| Formula | Space group | Functional | Result |
|---|---|---|---|
| AlMnYS4 | Imma, orthorhombic | DFT (r2SCAN) | nearest-neighbour Al–S distance 2.29 Å; nearest-neighbour Mn–S distance 2.61 Å; nearest-neighbour Y–S distance 2.70 Å |
| copper selenate (CuSeO4) | P2_1/m, monoclinic | DFT (r2SCAN) | nearest-neighbour Se–O distance 1.63 Å; nearest-neighbour Cu–O distance 1.92 Å |
| NpUCsO6 | Imma, orthorhombic | DFT (r2SCAN) | nearest-neighbour U–O distance 2.06 Å; nearest-neighbour Np–O distance 2.09 Å; nearest-neighbour Cs–O distance 3.40 Å |
| TiWAs4 | Cm | DFT (r2SCAN) | smallest arsenic–arsenic separation d_min 2.44 Å; nearest-neighbour W–As distance 2.60 Å; nearest-neighbour Ti–As distance 2.63 Å |
| Y2TiPd3Ga4 | P-4m2 | DFT (r2SCAN) | nearest-neighbour Pd–Ga distance 2.47 Å; nearest-neighbour Ti–Ga distance 2.61 Å; nearest-neighbour Y–Ga distance 3.10 Å |
| YTlGeCl6 | P312, trigonal | r²SCAN+rVV10 | nearest-neighbour Y–Cl distance 2.64 Å; nearest-neighbour Ge–Cl distance 2.66 Å; nearest-neighbour Tl–Cl distance 3.15 Å |
| C12H25Cl3CuN4 | R3, rhombohedral | r²SCAN+rVV10 | nearest-neighbour H–C distance 1.09 Å; nearest-neighbour N–H distance 1.12 Å; nearest-neighbour N–C distance 1.48 Å; nearest-neighbour N–Cu distance 2.10 Å; nearest-neighbour Cu–Cl distance 2.37 Å |
| Ca5Ba2 | R-3m, rhombohedral | DFT (r2SCAN) | smallest calcium–calcium separation d_min 3.88 Å; nearest-neighbour Ba–Ca distance 3.91 Å |
| Sc3CeRb4Te8 | R-3m, rhombohedral | r²SCAN+rVV10 | nearest-neighbour Sc–Te distance 2.98 Å; nearest-neighbour Ce–Te distance 3.15 Å; nearest-neighbour Rb–Te distance 3.50 Å |
| AmAg3Se3 | R-3, rhombohedral | DFT (r2SCAN) | nearest-neighbour Ag–Se distance 2.65 Å; nearest-neighbour Am–Se distance 2.95 Å |
| Sc5La3 | Cmmm, orthorhombic | DFT (r2SCAN) | nearest-neighbour La–Sc distance 3.28 Å; smallest scandium–scandium separation d_min 3.36 Å |
| Cu3Te2 | P4mm, tetragonal | DFT (r2SCAN) | nearest-neighbour Cu–Te distance 2.60 Å; smallest copper–copper separation d_min 2.62 Å |
| Rh4Ir5Pt | C2/m | DFT (r2SCAN) | nearest-neighbour Rh–Ir distance 2.67 Å; smallest platinum–platinum separation d_min 2.71 Å |
| MnFe3Nb8O24 | P1 | r²SCAN+U | nearest-neighbour Nb–O distance 1.80 Å; nearest-neighbour Fe–O distance 2.08 Å; nearest-neighbour Mn–O distance 2.13 Å |
| Al7Ag4Ca3 | C2/m, monoclinic | DFT (r2SCAN) | nearest-neighbour Ag–Al distance 2.64 Å; nearest-neighbour Ca–Ag distance 3.09 Å |
| AgPd12Zr3 | P4/mmm, tetragonal | DFT (r2SCAN) | nearest-neighbour Zr–Pd distance 2.74 Å; smallest palladium–palladium separation d_min 2.81 Å; nearest-neighbour Pd–Ag distance 2.82 Å |
| AlNiGe | P4/nmm, tetragonal | DFT (r2SCAN) | nearest-neighbour Ni–Ge distance 2.47 Å; nearest-neighbour Ni–Al distance 2.48 Å |
| Zn3NpP3 | P6_3/mmc, hexagonal | DFT (r2SCAN) | nearest-neighbour Zn–P distance 2.31 Å; nearest-neighbour Np–P distance 2.87 Å |
| Ta7Mo | Pmmm | DFT (r2SCAN) | nearest-neighbour Ta–Mo distance 2.76 Å; smallest tantalum–tantalum separation d_min 2.81 Å |
| K5SiO5H | C2/m, monoclinic | DFT (r2SCAN) | nearest-neighbour H–O distance 0.96 Å; nearest-neighbour Si–O distance 1.65 Å; nearest-neighbour K–O distance 2.59 Å |
| Hf3V8Mo | R3m | DFT (r2SCAN) | smallest vanadium–vanadium separation d_min 2.50 Å; nearest-neighbour Hf–V distance 2.91 Å; nearest-neighbour V–Mo distance 2.93 Å |
| Cu2Pd8Ti | C2/m, monoclinic | DFT (r2SCAN) | nearest-neighbour Pd–Cu distance 2.65 Å; nearest-neighbour Ti–Pd distance 2.66 Å |
| Ru5V2Si | Pbam, orthorhombic | DFT (r2SCAN) | nearest-neighbour Ru–Si distance 2.43 Å; nearest-neighbour V–Ru distance 2.49 Å |
| Al3Tl5Se8 | P-42m, tetragonal | r²SCAN+rVV10 | nearest-neighbour Al–Se distance 2.42 Å; nearest-neighbour Tl–Se distance 2.66 Å; smallest thallium–thallium separation d_min 3.26 Å |